Computed values

Q: What does Boltzmann equation in PET-MAD, on a structure that the potential relaxed and DFT didn't give for tetragonal V₂ThSrO₈ (space group I4̄, No. 82) (temperature: 300)?
A: The wave-like tunneling fraction of κL at 300 K from the Boltzmann transport equation with a machine learning potential is 7.30 %, the 4ph share of the total scattering rate of heat-carrying phonons at 300 K (phonon BTE with an ML potential) is 4.2 %, the phonon MFP at 50% of cumulative κL at 300 K from the Boltzmann transport equation with an MLIP is 26.5 nm, the aa component of the lattice thermal conductivity tensor at 300 K (phonon Boltzmann equation, ML interatomic potential) is 4.65 W/m-K, the b-axis lattice thermal conductivity at 300 K (machine-learned interatomic potential, phonon BTE) is 4.65 W/m-K and the lattice thermal conductivity along the c axis at 300 K (BTE, MLIP) is 3.27 W/m-K.

Q: What does Boltzmann equation in PET-MAD, on a structure that the potential relaxed and DFT didn't give for rhombohedral InZnSbTe (space group R3m, No. 160) (temperature: 300)?
A: The wave-like tunneling fraction of κL at 300 K from the Boltzmann transport equation with a machine learning potential is 0.70 %, the 4ph share of the total scattering rate of heat-carrying phonons at 300 K (phonon BTE with an ML potential) is 15.5 %, the phonon MFP at 50% of cumulative κL at 300 K from the Boltzmann transport equation with an MLIP is 127.8 nm, the aa component of the lattice thermal conductivity tensor at 300 K (phonon Boltzmann equation, ML interatomic potential) is 8.71 W/m-K, the b-axis lattice thermal conductivity at 300 K (machine-learned interatomic potential, phonon BTE) is 8.71 W/m-K and the lattice thermal conductivity along the c axis at 300 K (BTE, MLIP) is 8.80 W/m-K.

Task: estimate the Boltzmann equation in PET-MAD, on a structure that the potential relaxed and DFT didn't result for orthorhombic Ga₃AsTe₃ (space group Amm2, No. 38) (temperature: 300).
Answer: wave-like tunneling fraction of κL at 300 K from the Boltzmann transport equation with a machine learning potential 2.00 %, 4ph share of the total scattering rate of heat-carrying phonons at 300 K (phonon BTE with an ML potential) 18.0 %, phonon MFP at 50% of cumulative κL at 300 K from the Boltzmann transport equation with an MLIP 17.5 nm, aa component of the lattice thermal conductivity tensor at 300 K (phonon Boltzmann equation, ML interatomic potential) 4.23 W/m-K, b-axis lattice thermal conductivity at 300 K (machine-learned interatomic potential, phonon BTE) 1.94 W/m-K and lattice thermal conductivity along the c axis at 300 K (BTE, MLIP) 1.37 W/m-K

Q: What does Boltzmann equation in PET-MAD, on a structure that the potential relaxed and DFT didn't give for trigonal AlGe₄As (space group P3m1, No. 156) (temperature: 300)?
A: The wave-like tunneling fraction of κL at 300 K from the Boltzmann transport equation with a machine learning potential is 0.27 %, the 4ph share of the total scattering rate of heat-carrying phonons at 300 K (phonon BTE with an ML potential) is 8.6 %, the phonon MFP at 50% of cumulative κL at 300 K from the Boltzmann transport equation with an MLIP is 236.1 nm, the aa component of the lattice thermal conductivity tensor at 300 K (phonon Boltzmann equation, ML interatomic potential) is 38.37 W/m-K, the b-axis lattice thermal conductivity at 300 K (machine-learned interatomic potential, phonon BTE) is 38.37 W/m-K and the lattice thermal conductivity along the c axis at 300 K (BTE, MLIP) is 29.90 W/m-K.